DFT results

GW (G0W0@PBE) run on rock-salt BaS [Fm-3m], +1% biaxial strain in the (001) plane, other dimensions held finished: theoretical energy band gap = 3.6 eV [expt.: unstrained BaS (rock salt, Fm-3m): band gap = 3.8 eV (indirect)]
r2SCAN+rVV10 run on NaAgS [Fddd, #70] finished: theoretical energy band gap = 2.4 eV